DFT results

1. intermetallic TiIrCuSn [F-43m, No. 216]: HSE calculated smallest valence-to-conduction band separation at the same k-point 1.48 eV, calculated energy gap including spin-orbit interaction 0.86 eV, calculated smallest same-k valence-to-conduction gap with SOC 1.44 eV